DFT results

Dy4Te3S4 (space group C2/m), (11-1) surface by HSE06, as a correction to r2SCAN+rVV10 (remark: 4f levels left out) => surface ionisation energy by HSE06 at the most stable face 5.79 eV, surface electron affinity by HSE06 3.73 eV